According to DFT-r2SCAN, rhombohedral Mn2CaAs2O8 (space group R-3) has a magnetic moment of 0.00 μB/formula unit.
According to DFT-r2SCAN, orthorhombic CrCa3N3 (space group Cmcm) has a magnetic moment of 0.00 μB/formula unit.